formula	symmetry	method	result
Ga2GeI8	C2/m	r2SCAN+rVV10	conventional cell volume (22 atoms) 905.5 Å³
NaPSSe2	Immm	DFT-PBEsol	conventional cell volume (Z = 4) 516.7 Å³; volume per atom 25.84 Å³
MgSb2	Pna21	DFT-r2SCAN	conventional cell volume (Z = 4) 433.2 Å³
BCo	Pnma	DFT-PBEsol	conventional cell volume (Z = 4) 60.14 Å³
HfSc2Te4	Cmmm	PET-OMat-S (machine-learned potential)	conventional cell volume (Z = 2) 392.7 Å³
HfMoN4Nb2	Pmm2	PET-MAD-S 1.6 (machine-learned potential)	conventional cell volume 85.42 Å³; number of formula units Z 1
AgF3Ge	P1	DFT-r2SCAN	conventional cell volume 1087 Å³; number of atoms in the cell 75
Cu2Se4Sr	I41/a	PET-OMat-S (machine-learned potential)	conventional cell volume (Z = 4) 713.1 Å³; volume per atom 25.47 Å³
In3Ni	P63/mmc	DFT-PBEsol	conventional cell volume 184.2 Å³; number of formula units Z 2
Bi6Cd4ClI	C2	PET-OMat-S (machine-learned potential)	conventional cell volume 897.3 Å³; number of formula units Z 2
Br4Pt	P21/c	r2SCAN+rVV10	conventional cell volume 563.8 Å³; number of atoms in the cell 20
Ga4N2PAs	R3m	DFT-r2SCAN	conventional cell volume (hexagonal axes) 387.9 Å³; number of formula units Z 3
Ga13Nb5	Cmmm	DFT-r2SCAN	conventional cell volume (36 atoms) 571.7 Å³
La2CdGe3	Pnma	DFT-r2SCAN	conventional cell volume (Z = 4) 605.8 Å³
Cd3MgO4	Pmn21	DFT-r2SCAN	conventional cell volume 240.5 Å³; number of formula units Z 2
Bi2NbO8V	I-4m2	PET-OMat-S (machine-learned potential)	conventional cell volume (Z = 2) 372.5 Å³